Simulation summary

monoclinic Sn₂Zr₃Se₈ (C2/m) by r2SCAN+rVV10 shifted to the HSE06 gap → calculated absorption onset energy minus bandgap 0.35 eV, lowest photon energy with direct absorption coefficient α_dir ≥ 10 μm⁻¹ 1.61 eV, α_direct at λ = 589 nm 30 per μm, theoretical maximum power conversion efficiency of a 0.5 μm thick solar cell from direct absorption 21.1 %
triclinic ZrTl₄S₄ (P1̄) by r2SCAN+rVV10 shifted to the HSE06 gap → calculated absorption onset energy minus bandgap 0.23 eV, lowest photon energy with direct absorption coefficient α_dir ≥ 10 μm⁻¹ 2.59 eV, α_direct at λ = 589 nm 0.00 per μm, theoretical maximum power conversion efficiency of a 0.5 μm thick solar cell from direct absorption 15.1 %